DFT results

We ran HSE06 on an interstitial hydrogen atom in ordered ZnSe<sub>0.25</sub>S<sub>0.75</sub> [P-43m, no. 215] and found that its trap level E<sub>t</sub> − E<sub>v</sub> (+/−) is 1.98 eV and its trap depth E<sub>c</sub> − E<sub>t</sub> (+/−) is 1.08 eV.
We ran HSE06 on a carbon substitutional on oxygen in ZnGaON [Pca2<sub>1</sub>, no. 29] and found that its trap level E<sub>t</sub> − E<sub>v</sub> (0/−) is 1.72 eV, its trap depth E<sub>c</sub> − E<sub>t</sub> (0/−) is 0.96 eV, its trap level E<sub>t</sub> − E<sub>v</sub> (−/2−) is 2.56 eV and its trap depth E<sub>c</sub> − E<sub>t</sub> (−/2−) is 0.12 eV.